DFT results

NbO2 (niobium dioxide) [#14], n-type carriers by HSE06 + SOC -> 600 K Seebeck coefficient when doped to 1e+18 carriers per cubic centimeter -722 μV/K, 600 K Seebeck coefficient when doped to 1e+19 carriers per cubic centimeter -526 μV/K, 600 K Seebeck coefficient when doped to 1e+20 carriers per cubic centimeter -327 μV/K, 600 K Seebeck coefficient when doped to 1e+21 carriers per cubic centimeter -126 μV/K
KCu2NbS4 [#40], hole transport by HSE06 + SOC -> 600 K Seebeck coefficient when doped to 1e+18 carriers per cubic centimeter 724 μV/K, 600 K Seebeck coefficient when doped to 1e+19 carriers per cubic centimeter 525 μV/K, 600 K Seebeck coefficient when doped to 1e+20 carriers per cubic centimeter 330 μV/K, 600 K Seebeck coefficient when doped to 1e+21 carriers per cubic centimeter 150 μV/K
NaBaBO3 [C2/m], holes by r2SCAN + SOC (remark: The holes are so heavy that they may hop rather than move in bands, which the calculation assumes) -> 600 K Seebeck coefficient when doped to 1e+18 carriers per cubic centimeter 804 μV/K, 600 K Seebeck coefficient when doped to 1e+19 carriers per cubic centimeter 606 μV/K, 600 K Seebeck coefficient when doped to 1e+20 carriers per cubic centimeter 408 μV/K, 600 K Seebeck coefficient when doped to 1e+21 carriers per cubic centimeter 215 μV/K
YAl7N8 [Cm], holes by HSE06 + SOC (remark: The holes are so heavy that they may hop rather than move in bands, which the calculation assumes) -> 600 K Seebeck coefficient when doped to 1e+18 carriers per cubic centimeter 788 μV/K, 600 K Seebeck coefficient when doped to 1e+19 carriers per cubic centimeter 590 μV/K, 600 K Seebeck coefficient when doped to 1e+20 carriers per cubic centimeter 391 μV/K, 600 K Seebeck coefficient when doped to 1e+21 carriers per cubic centimeter 194 μV/K
ZnIn2SeS3 [#1], hole transport by HSE06 + SOC -> 600 K Seebeck coefficient when doped to 1e+18 carriers per cubic centimeter 616 μV/K, 600 K Seebeck coefficient when doped to 1e+19 carriers per cubic centimeter 420 μV/K, 600 K Seebeck coefficient when doped to 1e+20 carriers per cubic centimeter 240 μV/K, 600 K Seebeck coefficient when doped to 1e+21 carriers per cubic centimeter 117 μV/K
tetragonal Rb2KScF6, hole transport by HSE06 + SOC (remark: The holes are so heavy that they may hop rather than move in bands, which the calculation assumes) -> 600 K Seebeck coefficient when doped to 1e+18 carriers per cubic centimeter 911 μV/K, 600 K Seebeck coefficient when doped to 1e+19 carriers per cubic centimeter 712 μV/K, 600 K Seebeck coefficient when doped to 1e+20 carriers per cubic centimeter 514 μV/K, 600 K Seebeck coefficient when doped to 1e+21 carriers per cubic centimeter 317 μV/K
MgZnTe2 [I-42d], holes by r2SCAN + SOC -> 600 K Seebeck coefficient when doped to 1e+18 carriers per cubic centimeter 598 μV/K, 600 K Seebeck coefficient when doped to 1e+19 carriers per cubic centimeter 400 μV/K, 600 K Seebeck coefficient when doped to 1e+20 carriers per cubic centimeter 212 μV/K, 600 K Seebeck coefficient when doped to 1e+21 carriers per cubic centimeter 76 μV/K
CaHAsO4·2H2O [#9], n-type carriers by r2SCAN + SOC -> 600 K Seebeck coefficient when doped to 1e+18 carriers per cubic centimeter -502 μV/K, 600 K Seebeck coefficient when doped to 1e+19 carriers per cubic centimeter -307 μV/K, 600 K Seebeck coefficient when doped to 1e+20 carriers per cubic centimeter -131 μV/K
pekovite (SrSi2B2O8), hole transport by HSE06 + SOC (remark: The holes are so heavy that they may hop rather than move in bands, which the calculation assumes) -> 600 K Seebeck coefficient when doped to 1e+18 carriers per cubic centimeter 858 μV/K, 600 K Seebeck coefficient when doped to 1e+19 carriers per cubic centimeter 659 μV/K, 600 K Seebeck coefficient when doped to 1e+20 carriers per cubic centimeter 461 μV/K, 600 K Seebeck coefficient when doped to 1e+21 carriers per cubic centimeter 262 μV/K
AuAsTe [#29], n-type carriers by HSE06 + SOC -> 600 K Seebeck coefficient when doped to 1e+18 carriers per cubic centimeter -515 μV/K, 600 K Seebeck coefficient when doped to 1e+19 carriers per cubic centimeter -323 μV/K, 600 K Seebeck coefficient when doped to 1e+20 carriers per cubic centimeter -155 μV/K, 600 K Seebeck coefficient when doped to 1e+21 carriers per cubic centimeter -79 μV/K
Ca3Si3O8(OH)2 [#2], n-type carriers by HSE06 + SOC -> 600 K Seebeck coefficient when doped to 1e+18 carriers per cubic centimeter -487 μV/K, 600 K Seebeck coefficient when doped to 1e+19 carriers per cubic centimeter -292 μV/K, 600 K Seebeck coefficient when doped to 1e+20 carriers per cubic centimeter -119 μV/K
ZnSiAsP [#24], hole transport by r2SCAN + SOC -> 600 K Seebeck coefficient when doped to 1e+18 carriers per cubic centimeter 600 μV/K, 600 K Seebeck coefficient when doped to 1e+19 carriers per cubic centimeter 405 μV/K, 600 K Seebeck coefficient when doped to 1e+20 carriers per cubic centimeter 227 μV/K, 600 K Seebeck coefficient when doped to 1e+21 carriers per cubic centimeter 95 μV/K
hilgardite-1A (Ca2B5O9Cl·H2O) [P1], holes by r2SCAN + SOC -> 600 K Seebeck coefficient when doped to 1e+18 carriers per cubic centimeter 777 μV/K, 600 K Seebeck coefficient when doped to 1e+19 carriers per cubic centimeter 578 μV/K, 600 K Seebeck coefficient when doped to 1e+20 carriers per cubic centimeter 379 μV/K, 600 K Seebeck coefficient when doped to 1e+21 carriers per cubic centimeter 177 μV/K
ordered In0.5Al0.5Se [#15], hole transport by HSE06 + SOC -> 600 K Seebeck coefficient when doped to 1e+18 carriers per cubic centimeter 515 μV/K, 600 K Seebeck coefficient when doped to 1e+19 carriers per cubic centimeter 341 μV/K, 600 K Seebeck coefficient when doped to 1e+20 carriers per cubic centimeter 161 μV/K, 600 K Seebeck coefficient when doped to 1e+21 carriers per cubic centimeter 58 μV/K
CoAuS2 [#166], n-type carriers by HSE06 + SOC -> 600 K Seebeck coefficient when doped to 1e+18 carriers per cubic centimeter -692 μV/K, 600 K Seebeck coefficient when doped to 1e+19 carriers per cubic centimeter -494 μV/K, 600 K Seebeck coefficient when doped to 1e+20 carriers per cubic centimeter -301 μV/K, 600 K Seebeck coefficient when doped to 1e+21 carriers per cubic centimeter -140 μV/K
LiRh2Si2 [#127], n-type carriers by HSE06 + SOC -> 600 K Seebeck coefficient when doped to 1e+18 carriers per cubic centimeter 2 μV/K, 600 K Seebeck coefficient when doped to 1e+19 carriers per cubic centimeter 2 μV/K, 600 K Seebeck coefficient when doped to 1e+20 carriers per cubic centimeter 2 μV/K, 600 K Seebeck coefficient when doped to 1e+21 carriers per cubic centimeter 0 μV/K
BaY2Si2O7F2 [#2], hole transport by r2SCAN + SOC (remark: The holes are so heavy that they may hop rather than move in bands, which the calculation assumes) -> 600 K Seebeck coefficient when doped to 1e+18 carriers per cubic centimeter 738 μV/K, 600 K Seebeck coefficient when doped to 1e+19 carriers per cubic centimeter 539 μV/K, 600 K Seebeck coefficient when doped to 1e+20 carriers per cubic centimeter 340 μV/K, 600 K Seebeck coefficient when doped to 1e+21 carriers per cubic centimeter 134 μV/K
ilmenite-type ZnGeO3 [R-3], electrons by HSE06 + SOC -> 600 K Seebeck coefficient when doped to 1e+18 carriers per cubic centimeter -415 μV/K, 600 K Seebeck coefficient when doped to 1e+19 carriers per cubic centimeter -224 μV/K, 600 K Seebeck coefficient when doped to 1e+20 carriers per cubic centimeter -75 μV/K
tetragonal barium yttrium tantalate, n-type carriers by r2SCAN + SOC -> 600 K Seebeck coefficient when doped to 1e+18 carriers per cubic centimeter -688 μV/K, 600 K Seebeck coefficient when doped to 1e+19 carriers per cubic centimeter -490 μV/K, 600 K Seebeck coefficient when doped to 1e+20 carriers per cubic centimeter -298 μV/K, 600 K Seebeck coefficient when doped to 1e+21 carriers per cubic centimeter -130 μV/K
In2Te3 [Imm2], holes by HSE06 + SOC -> 600 K Seebeck coefficient when doped to 1e+18 carriers per cubic centimeter 577 μV/K, 600 K Seebeck coefficient when doped to 1e+19 carriers per cubic centimeter 381 μV/K, 600 K Seebeck coefficient when doped to 1e+20 carriers per cubic centimeter 194 μV/K, 600 K Seebeck coefficient when doped to 1e+21 carriers per cubic centimeter 44 μV/K
cubic perovskite strontium zirconate, n-type carriers by r2SCAN + SOC -> 600 K Seebeck coefficient when doped to 1e+18 carriers per cubic centimeter -629 μV/K, 600 K Seebeck coefficient when doped to 1e+19 carriers per cubic centimeter -432 μV/K, 600 K Seebeck coefficient when doped to 1e+20 carriers per cubic centimeter -242 μV/K, 600 K Seebeck coefficient when doped to 1e+21 carriers per cubic centimeter -93 μV/K
InGaAl2O6 [#15], hole transport by r2SCAN + SOC -> 600 K Seebeck coefficient when doped to 1e+18 carriers per cubic centimeter 723 μV/K, 600 K Seebeck coefficient when doped to 1e+19 carriers per cubic centimeter 525 μV/K, 600 K Seebeck coefficient when doped to 1e+20 carriers per cubic centimeter 328 μV/K, 600 K Seebeck coefficient when doped to 1e+21 carriers per cubic centimeter 140 μV/K
La2ZnO4 [C2/m], holes by r2SCAN + SOC -> 600 K Seebeck coefficient when doped to 1e+18 carriers per cubic centimeter 798 μV/K, 600 K Seebeck coefficient when doped to 1e+19 carriers per cubic centimeter 600 μV/K, 600 K Seebeck coefficient when doped to 1e+20 carriers per cubic centimeter 402 μV/K, 600 K Seebeck coefficient when doped to 1e+21 carriers per cubic centimeter 207 μV/K
Mg2TaN3 [#15], n-type carriers by r2SCAN + SOC -> 600 K Seebeck coefficient when doped to 1e+18 carriers per cubic centimeter -603 μV/K, 600 K Seebeck coefficient when doped to 1e+19 carriers per cubic centimeter -405 μV/K, 600 K Seebeck coefficient when doped to 1e+20 carriers per cubic centimeter -215 μV/K, 600 K Seebeck coefficient when doped to 1e+21 carriers per cubic centimeter -72 μV/K
Heusler LiAg2In, n-type carriers by r2SCAN + SOC (remark: The undoped crystal's own electrons and holes change the coefficient by 10 μV/K or more up to 10²¹ per cm³ at 300 K, up to 10²¹ at 600 K and up to 10²¹ at 900 K, and the second set's often at heavier doping and lower temperature too. Those values, of which some even have their sign reversed, hang on the overlap, and on giving electrons and holes the same relaxation time. r2SCAN can close a real gap) -> 600 K Seebeck coefficient when doped to 1e+18 carriers per cubic centimeter 0 μV/K, 600 K Seebeck coefficient when doped to 1e+19 carriers per cubic centimeter 0 μV/K, 600 K Seebeck coefficient when doped to 1e+20 carriers per cubic centimeter 0 μV/K, 600 K Seebeck coefficient when doped to 1e+21 carriers per cubic centimeter 1 μV/K
cubic strontium magnesium tungstate, hole transport by r2SCAN + SOC -> 600 K Seebeck coefficient when doped to 1e+18 carriers per cubic centimeter 811 μV/K, 600 K Seebeck coefficient when doped to 1e+19 carriers per cubic centimeter 613 μV/K, 600 K Seebeck coefficient when doped to 1e+20 carriers per cubic centimeter 415 μV/K, 600 K Seebeck coefficient when doped to 1e+21 carriers per cubic centimeter 221 μV/K
Bi3TaO7 [#20], n-type carriers by r2SCAN + SOC -> 600 K Seebeck coefficient when doped to 1e+18 carriers per cubic centimeter -716 μV/K, 600 K Seebeck coefficient when doped to 1e+19 carriers per cubic centimeter -518 μV/K, 600 K Seebeck coefficient when doped to 1e+20 carriers per cubic centimeter -321 μV/K, 600 K Seebeck coefficient when doped to 1e+21 carriers per cubic centimeter -130 μV/K
Mg5Se4S [Immm], electrons by r2SCAN + SOC -> 600 K Seebeck coefficient when doped to 1e+18 carriers per cubic centimeter -531 μV/K, 600 K Seebeck coefficient when doped to 1e+19 carriers per cubic centimeter -334 μV/K, 600 K Seebeck coefficient when doped to 1e+20 carriers per cubic centimeter -151 μV/K, 600 K Seebeck coefficient when doped to 1e+21 carriers per cubic centimeter -47 μV/K
cubic LaAlO3 [Pm-3m], electrons by r2SCAN + SOC -> 600 K Seebeck coefficient when doped to 1e+18 carriers per cubic centimeter -571 μV/K, 600 K Seebeck coefficient when doped to 1e+19 carriers per cubic centimeter -374 μV/K, 600 K Seebeck coefficient when doped to 1e+20 carriers per cubic centimeter -187 μV/K, 600 K Seebeck coefficient when doped to 1e+21 carriers per cubic centimeter -56 μV/K
MgTiF6 (magnesium hexafluorotitanate) [#148], hole transport by r2SCAN + SOC (remark: The holes are so heavy that they may hop rather than move in bands, which the calculation assumes) -> 600 K Seebeck coefficient when doped to 1e+18 carriers per cubic centimeter 896 μV/K, 600 K Seebeck coefficient when doped to 1e+19 carriers per cubic centimeter 698 μV/K, 600 K Seebeck coefficient when doped to 1e+20 carriers per cubic centimeter 499 μV/K, 600 K Seebeck coefficient when doped to 1e+21 carriers per cubic centimeter 300 μV/K
CaZnSi [#194], n-type carriers by HSE06 + SOC -> 600 K Seebeck coefficient when doped to 1e+18 carriers per cubic centimeter -22 μV/K, 600 K Seebeck coefficient when doped to 1e+19 carriers per cubic centimeter -24 μV/K, 600 K Seebeck coefficient when doped to 1e+20 carriers per cubic centimeter -46 μV/K, 600 K Seebeck coefficient when doped to 1e+21 carriers per cubic centimeter -101 μV/K
BeSe (beryllium selenide) [#136], hole transport by HSE06 + SOC -> 600 K Seebeck coefficient when doped to 1e+18 carriers per cubic centimeter 595 μV/K, 600 K Seebeck coefficient when doped to 1e+19 carriers per cubic centimeter 399 μV/K, 600 K Seebeck coefficient when doped to 1e+20 carriers per cubic centimeter 215 μV/K, 600 K Seebeck coefficient when doped to 1e+21 carriers per cubic centimeter 81 μV/K